Calculated properties

Crystal; Symmetry; Functional; Result
InGaBi₂; Pmm2, No. 25; DFT-PBEsol; "cell volume V 107.4 Å³; number of formula units Z 1"
FeCo2B; Pnma; PET-OMat-S (machine-learned potential); "cell volume V 152.5 Å³; number of formula units Z 4"
BeSiO₃; Ibam, No. 72; DFT (r2SCAN); cell volume V (40 atoms) 420.8 Å³
HfIrGa; F-43m; DFT-PBEsol; "cell volume V 227.8 Å³; number of formula units Z 4; volume per atom 18.98 Å³"
HfZrTi2O8; P2; DFT-PBE; cell volume V (12 atoms) 156.7 Å³
Sr₂SnTiO₆; Pmm2, No. 25; DFT-PBEsol; "cell volume V 126.9 Å³; number of atoms in the cell 10"
Ba₂ZrPbO₆; P4/mmm, No. 123; MACE-MPA-0 (machine-learned potential); "cell volume V 159.3 Å³; number of formula units Z 1; volume per atom 15.93 Å³"
CaCu2P2; I4/mmm; DFT-PBE; "cell volume V 160.4 Å³; number of formula units Z 2"
Ti2Ni; I4/mmm; DFT (r2SCAN); cell volume V (6 atoms) 86.64 Å³
PtCoCu₂Al₄; I4/mmm, No. 139; rVV10; cell volume V (16 atoms) 214.7 Å³
Mg25Al2O28; R-3m; DFT (r2SCAN); "cell volume V (hexagonal axes) 1563 Å³; number of formula units Z 3; volume per atom 9.470 Å³"
HfNbInAl; P4mm; TM; cell volume V (Z = 1) 74.58 Å³